Q: What does r2SCAN meta-GGA give for Sn2GaMg3 (C2/c)?
A: The shortest Mg–Ga bond length is 2.92 Å and the shortest Mg–Sn bond length is 3.00 Å.

Q: What does r2SCAN meta-GGA give for Cd2YbGd (Fm-3m)?
A: The shortest Gd–Cd bond length is 3.25 Å and the shortest Yb–Cd bond length is 3.25 Å.

Q: What does r2SCAN+rVV10 give for C20H16F8I4O4 (P-1)?
A: The shortest C–H bond length is 1.09 Å, the shortest C–F bond length is 1.33 Å, the nearest-neighbour spacing d(C–C) is 1.38 Å, the shortest C–O bond length is 1.42 Å and the shortest C–I bond length is 2.09 Å.

Q: What does r2SCAN meta-GGA give for Ni2Pt (P-1)?
A: The nearest-neighbour spacing d(Ni–Ni) is 2.48 Å and the shortest Ni–Pt bond length is 2.52 Å.

Task: estimate the r2SCAN+rVV10 result for C16H22La2O14P4 (P-1).
Answer: shortest H–O bond length 0.97 Å, shortest H–C bond length 1.08 Å, nearest-neighbour spacing d(C–C) 1.39 Å, shortest P–O bond length 1.51 Å and shortest La–O bond length 2.35 Å

Q: What does r2SCAN+rVV10 give for C16H20Cl2CuN4O10 (P-1)?
A: The shortest N–H bond length is 1.02 Å, the shortest H–C bond length is 1.08 Å, the shortest C–O bond length is 1.26 Å, the shortest N–C bond length is 1.33 Å, the shortest O–Cl bond length is 1.44 Å and the shortest Cu–O bond length is 1.96 Å.

Q: What does r2SCAN meta-GGA give for AgCaGe (Pnma)?
A: The shortest Ag–Ge bond length is 2.61 Å, the shortest Ca–Ag bond length is 3.09 Å and the shortest Ca–Ge bond length is 3.09 Å.

Q: What does r2SCAN meta-GGA give for RhU2Si3 (P6/mmm)?
A: The nearest-neighbour spacing d(Si–Si) is 2.33 Å, the shortest Rh–Si bond length is 2.37 Å, the shortest U–Si bond length is 3.09 Å and the shortest U–Rh bond length is 3.10 Å.

Q: What does r2SCAN+rVV10 give for Tl2AmP2S7 (C2/m)?
A: The shortest P–S bond length is 2.00 Å, the shortest Am–S bond length is 2.85 Å and the shortest Tl–S bond length is 3.18 Å.

Q: What does r2SCAN+rVV10 give for TcRb2Br5Cl (I4mm)?
A: The shortest Tc–Cl bond length is 2.37 Å, the shortest Tc–Br bond length is 2.51 Å and the shortest Rb–Br bond length is 3.65 Å.

Task: estimate the r2SCAN meta-GGA result for RhPtNaO4 (Imma).
Answer: shortest Pt–O bond length 2.04 Å, shortest Rh–O bond length 2.05 Å and shortest Na–O bond length 2.21 Å

Q: What does r2SCAN meta-GGA give for InAuBa (P-62m)?
A: The shortest Au–In bond length is 2.93 Å and the shortest Ba–Au bond length is 3.34 Å.

Q: What does r2SCAN+rVV10 give for GaCa3Sb3 (Cmce)?
A: The shortest Ga–Sb bond length is 2.65 Å, the shortest Ca–Ga bond length is 3.07 Å and the shortest Ca–Sb bond length is 3.16 Å.

Q: What does r2SCAN+U+rVV10 give for FrTiBr3 (C2/m)?
A: The shortest Ti–Br bond length is 2.70 Å and the shortest Fr–Br bond length is 3.82 Å.

Q: What does r2SCAN+rVV10 give for WTlKSe4 (P21/m)?
A: The shortest W–Se bond length is 2.31 Å, the shortest K–Se bond length is 3.26 Å and the shortest Tl–Se bond length is 3.29 Å.

Q: What does r2SCAN meta-GGA give for ZnPd3Ba2 (Pmm2)?
A: The shortest Pd–Zn bond length is 2.49 Å, the nearest-neighbour spacing d(Pd–Pd) is 2.68 Å and the shortest Ba–Pd bond length is 3.33 Å.

Q: What does r2SCAN meta-GGA give for Mg11Y (I41/amd)?
A: The nearest-neighbour spacing d(Mg–Mg) is 2.95 Å and the shortest Y–Mg bond length is 3.70 Å.

Q: What does r2SCAN meta-GGA give for Ni12Ga3Si (P4/mmm)?
A: The nearest-neighbour spacing d(Ni–Ni) is 2.44 Å, the shortest Ni–Si bond length is 2.44 Å and the shortest Ni–Ga bond length is 2.49 Å.

Task: estimate the r2SCAN meta-GGA result for Pb2PtPuO6 (C2/m).
Answer: shortest Pu–O bond length 1.87 Å, shortest Pt–O bond length 2.01 Å and shortest Pb–O bond length 2.53 Å

Q: What does r2SCAN meta-GGA give for Mg8Ga3Sn3 (P-1)?
A: The shortest Mg–Ga bond length is 2.91 Å and the shortest Mg–Sn bond length is 3.02 Å.

Task: estimate the r2SCAN+rVV10 result for Sn5Te6 (R-3m).
Answer: shortest Sn–Te bond length 2.96 Å

Task: estimate the r2SCAN+rVV10 result for Ag3YCl7 (Cm).
Answer: shortest Ag–Cl bond length 2.52 Å and shortest Y–Cl bond length 2.62 Å

Q: What does r2SCAN+U+rVV10 give for NaW2O2Br6 (Imm2)?
A: The shortest W–O bond length is 1.89 Å, the shortest W–Br bond length is 2.51 Å and the shortest Na–Br bond length is 3.14 Å.

Task: estimate the r2SCAN+U result for Zn2V3O8 (R-3m).
Answer: shortest V–O bond length 1.90 Å and shortest Zn–O bond length 1.94 Å

Task: estimate the r2SCAN meta-GGA result for W2AlTlO8 (P-3m1).
Answer: shortest W–O bond length 1.74 Å, shortest Al–O bond length 1.89 Å and shortest Tl–O bond length 3.00 Å

Q: What does r2SCAN meta-GGA give for TiGdO3Cl (C2/m)?
A: The shortest Ti–O bond length is 1.84 Å, the shortest Gd–O bond length is 2.19 Å and the shortest Gd–Cl bond length is 2.90 Å.

Task: estimate the r2SCAN meta-GGA result for PdCu2Tl3F9 (P-3m1).
Answer: shortest Cu–F bond length 2.03 Å, shortest Pd–F bond length 2.16 Å and shortest Tl–F bond length 2.92 Å

Q: What does r2SCAN meta-GGA give for Ir2Rh (I4/mmm)?
A: The nearest-neighbour spacing d(Ir–Ir) is 2.68 Å and the nearest-neighbour spacing d(Rh–Rh) is 2.71 Å.

Task: estimate the r2SCAN meta-GGA result for Sc5BSe4 (I4/m).
Answer: shortest Sc–B bond length 2.37 Å and shortest Sc–Se bond length 2.70 Å

Task: estimate the r2SCAN+rVV10 result for KLiPaTe3 (Cmcm).
Answer: shortest Li–Te bond length 2.73 Å, shortest Pa–Te bond length 3.10 Å and shortest K–Te bond length 3.52 Å

Q: What does r2SCAN+rVV10 give for LuNaP2Se6 (P-31c)?
A: The shortest P–Se bond length is 2.20 Å, the shortest Lu–Se bond length is 2.80 Å and the shortest Na–Se bond length is 3.00 Å.

Task: estimate the r2SCAN+U result for 3R-silver iron oxide.
Answer: shortest Fe–O bond length 2.03 Å and shortest Ag–O bond length 2.09 Å